DFT results

Ca2 O6 Sb1 Sc1 (Fm-3m, cubic) | DFT (PBEsol) | unit cell volume (40 atoms) 504.7 Å³
C40 TaGe2 | PET-MAD-S 1.6 (machine-learned potential) | cell volume 143.3 Å³ | number of atoms in the cell 9
1T-TaSe2 | optB88-vdW | volume of the conventional unit cell (Z = 1) 68.42 Å³
AgAuF5 (C2/c) | r2SCAN+rVV10 | conventional cell volume 371.6 Å³ | number of formula units Z 4
ilmenite SnTiO3 | r2SCAN+rVV10 | volume of the unit cell (hexagonal axes) 455.6 Å³ | number of formula units Z 6
Bi1 In2 S1 (P4/mmm, tetragonal) | HISS | volume of the conventional unit cell (4 atoms) 104.9 Å³
Hf2 Mg1 O5 (Cmcm, orthorhombic) | SevenNet-0 (machine-learned potential) | volume of the conventional unit cell (Z = 4) 432.1 Å³
Al4 Co1 Ir5 (P4/mmm, tetragonal) | DFT (r2SCAN) | cell volume V 133.4 Å³ | number of atoms in the cell 10
Sb12SiO20 (I23) | hybrid DFT (HSE06) | unit cell volume 980.8 Å³ | number of atoms in the cell 66 | volume per atom 14.86 Å³
Pd4 Rh1 Y5 (P4/mmm, tetragonal) | DFT (r2SCAN) | conventional cell volume (10 atoms) 211.1 Å³
F8 Li5 V1 (Cmmm, orthorhombic) | r2SCAN+U | unit-cell volume (28 atoms) 276.4 Å³
Te (Fmmm, orthorhombic) | r2SCAN+D3(BJ) | cell volume (8 atoms) 249.0 Å³